First-principles data

Q: What does r²SCAN+rVV10 give for FRaTe (space group C2/m)?
A: The electric field gradient Vzz at Ra is 17.1 ×10²¹ V/m², the EFG asymmetry (Ra) is 0.73, the electric field gradient Vzz at Te is 85.5 ×10²¹ V/m², the EFG asymmetry (Te) is 0.11, the electric field gradient Vzz at F is -0.92 ×10²¹ V/m² and the EFG asymmetry (F) is 0.30.

Task: estimate the r²SCAN+rVV10 result for AsBiK2Rb4 (space group P-6m2).
Answer: electric field gradient Vzz at Bi 12.8 ×10²¹ V/m², EFG asymmetry (Bi) 0.00, absolute value of eQV_zz/h at the bismuth nucleus 130 MHz, highest pure quadrupole resonance frequency of bismuth 21.7 MHz, electric field gradient Vzz at As -0.22 ×10²¹ V/m² and EFG asymmetry (As) 0.00

Task: estimate the r2SCAN result for NiSnSr (space group P4/nmm).
Answer: electric field gradient Vzz at Sr 0.41 ×10²¹ V/m², EFG asymmetry (Sr) 0.00, absolute value of eQV_zz/h at the strontium nucleus 3.04 MHz, highest pure quadrupole resonance frequency of strontium 0.507 MHz, electric field gradient Vzz at Ni -0.10 ×10²¹ V/m² and EFG asymmetry (Ni) 0.00

Task: estimate the r²SCAN+rVV10 result for AlAuTe2 (space group P42/m).
Answer: electric field gradient Vzz at Al -0.34 ×10²¹ V/m², EFG asymmetry (Al) 0.00, absolute value of eQV_zz/h at the aluminum nucleus 1.21 MHz, highest pure quadrupole resonance frequency of aluminum 0.364 MHz, electric field gradient Vzz at Te -6.73 ×10²¹ V/m² and EFG asymmetry (Te) 0.68